Simulation summary

compound, space group, functional, result
diiron trisulfide, "R-3c, no. 167", PET-MAD-S 1.6 (machine-learned potential), volume of the unit cell (hexagonal axes) 405.3 Å³; number of formula units Z 6; volume per atom 13.51 Å³
ScZrP2, "R-3m, no. 166", GGA-PBEsol, volume of the unit cell (hexagonal axes) 215.2 Å³; number of atoms in the cell 12
diantimony tritelluride, "R-3m, no. 166", PBE+D3(BJ), "volume of the unit cell (hexagonal axes, 15 atoms) 471.6 Å³"
MgCd2SSe2, P3m1, r²SCAN0, volume of the unit cell 125.8 Å³; number of atoms in the cell 6
AlB2-type tantalum diboride, -, r²SCAN+SOC, volume of the unit cell (Z = 1) 27.32 Å³
CuSiP2, "I-42d, no. 122", PET-MAD-S 1.6 (machine-learned potential), volume of the unit cell 282.7 Å³; number of atoms in the cell 16; volume per atom 17.67 Å³
BaSrTe2, "R3m, no. 160", SCAN, volume of the unit cell (hexagonal axes) 489.5 Å³; number of formula units Z 3; volume per atom 40.79 Å³
W4SiC, P4/mcc, GGA-PBEsol, volume of the unit cell (12 atoms) 156.7 Å³
OsGe2, C2/m, SCAN, volume of the unit cell (12 atoms) 184.8 Å³
FrTaBr6, "C2/c, no. 15", r²SCAN+rVV10, volume of the unit cell (Z = 4) 1065 Å³; volume per atom 33.29 Å³
L12 lanthanum tristannide, -, PET-OMAD-S (machine-learned potential), volume of the unit cell 106.4 Å³; number of atoms in the cell 4
Co2NiSi3, "P-3m1, no. 164", PET-OMat-S (machine-learned potential), volume of the unit cell 65.16 Å³; number of formula units Z 1
Ca2ZrSnN4, "P2/m, no. 10", GAM, volume of the unit cell (8 atoms) 109.7 Å³
Pt4AgTiCu4, "Pmmm, no. 47", GGA-PBEsol, volume of the unit cell (10 atoms) 137.4 Å³
ZrTiGe2Si2, "F222, no. 22", r²SCAN, volume of the unit cell 388.5 Å³; number of atoms in the cell 24
BaSn2, P63/mmc, r²SCAN, volume of the unit cell (Z = 4) 432.7 Å³
InGa3SbP3, "R3m, no. 160", GFN1-xTB (tight binding), "volume of the unit cell (hexagonal axes, 24 atoms) 586.2 Å³"
Al7C, "P4/mmm, no. 123", r²SCAN, volume of the unit cell 132.7 Å³; number of formula units Z 1
Hg2TeO4, "P2/c, no. 13", r²SCAN+D3(BJ), volume of the unit cell (Z = 2) 262.6 Å³; volume per atom 18.75 Å³
CuIn2PSe2, "I-4m2, no. 119", revTPSS, volume of the unit cell (12 atoms) 300.6 Å³
WRuCoIr, Pmmm, r²SCAN, volume of the unit cell (Z = 1) 53.41 Å³
PrFe4P12, "Im-3, no. 204", optB88-vdW, volume of the unit cell (34 atoms) 485.9 Å³
MnCo5Zn6, "Cmmm, no. 65", PET-OMat-S (machine-learned potential), volume of the unit cell 291.8 Å³; number of formula units Z 2
ordered HgSe0.5Te0.5, "P-4m2, no. 115", revTPSS, volume of the unit cell (4 atoms) 131.1 Å³; volume per atom 32.76 Å³
BaCa2Cu2Si2, "R-3m, no. 166", MACE-MPA-0 (machine-learned potential), volume of the unit cell (hexagonal axes) 563.7 Å³; number of formula units Z 3
La2Si3O9, P63/m, r²SCAN, volume of the unit cell (28 atoms) 405.2 Å³; volume per atom 14.47 Å³
SrNiGe2, "R-3m, no. 166", r²SCAN, "volume of the unit cell (hexagonal axes, Z = 3) 242.5 Å³"
Ca6ScS8, "Fm-3m, no. 225", r²SCAN, volume of the unit cell 1439 Å³; number of atoms in the cell 60
LiAgTaNbTe6, "Cm, no. 8", GGA-PBEsol, volume of the unit cell 492.9 Å³; number of atoms in the cell 20
K2NiPdF6, "Pmn2_1, no. 31", r²SCAN+U, volume of the unit cell (40 atoms) 564.8 Å³; volume per atom 14.12 Å³
BaHgGeSe4, "Ama2, no. 40", GGA-PBE, volume of the unit cell 882.3 Å³; number of formula units Z 4
ordered PtTa0.75Nb0.25, "I4/mmm, no. 139", optPBE-vdW, volume of the unit cell 265.3 Å³; number of atoms in the cell 16; volume per atom 16.58 Å³